DFT results

r²SCAN gives CaRh6In5 [Cmmm] a mean Bader charge on calcium atoms of 1.28 e, a mean Bader charge on rhodium atoms of -0.73 e and a mean Bader charge on indium atoms of 0.62 e.

r²SCAN predicts that Zr3RhS [Cmcm] has a Zr 4d orbital occupancy per atom of 3.0, a normalized first moment of the occupied Zr 4d projected density of states about EF of -2.37 eV, a Rh 4d orbital occupancy per atom of 8.2, a normalized first moment of the occupied Rh 4d projected density of states about EF of -3.19 eV, a S 3p orbital occupancy per atom of 4.5 and a normalized first moment of the occupied S 3p projected density of states about EF of -5.92 eV.

r²SCAN gives barytocalcite Ba0.5Ca0.5CO3 (300 K) a third- to second-order force ratio F3/F2 in percent at classical thermal displacements of 13.

r²SCAN predicts that Ba2Mg4InSn3 [P-4m2] has a formation enthalpy of -0.55 eV per atom.

GGA-PBEsol predicts that chalcopyrite CdSnAs2 [I-42d] (+3% uniaxial strain along [110]) has a wavenumber of the lowest-lying optical phonon at the Brillouin zone centre (negative if imaginary) of 40.89 cm-1.

MACE-MPA-0 (machine-learned potential) gives MoV4 [I4/m] (lattice parameters set to MoFe4 values) (remark: without LO-TO splitting) a highest-frequency Γ mode without LO–TO splitting of 339 cm-1.

r2SCAN+rVV10 gives AuTe2S [P-1] a Vzz at the S nucleus of -18.8 ×10²¹ V/m², a ηQ(S) of 0.50, a magnitude of the S quadrupole coupling constant of 31.5 MHz and a highest zero-field quadrupole resonance frequency of the S nuclei of 16.4 MHz.

r²SCAN gives Ni2CuIn5 [Imm2] (at 16 GPa) a cell length a of 3.006 angstrom, a length of lattice vector b of 4.120 angstrom, a unit cell dimension c of 21.51 angstrom, a density ρ of 9.413 g/cm³, a ⟨dNN⟩ of 2.593 angstrom and a minimum first-shell distance around In of 2.551 angstrom.

HSE06 with spin–orbit coupling predicts that conduction-band electrons in Ga2Te5 [I4/m] has a peak thermoelectric power factor per relaxation time at 300 K for a thermopower magnitude of 100 μV/K or more of 13 ×10¹⁰ W/(m K² s).

r²SCAN gives Ca4Ag2AuZn [R-3m] a width of the hyperbolic frequency range of 0.00 eV and an absorptive part ε2 of the interband dielectric function averaged from 800 to 2500 nm of 8.9.

r2SCAN+rVV10 gives ZrAt2Br [Cmcm] a daylight transmittance of a 10 nm film of 84 %, a width of the hyperbolic frequency range of 1.14 eV and an absorptive part ε2 of the interband dielectric function averaged from 800 to 2500 nm of 0.77.

r2SCAN with HSE06 band edges predicts that a neodymium dopant on an yttrium site in SrY2Si3O10 [P-1] (Wyckoff 2i, x = 0.36, y = 0.75, z = 0.99, growth conditions giving the defect its lowest formation energy) (remark: further charges may be stable) has a formation energy at the VBM for charge state 0 of 0.01 eV.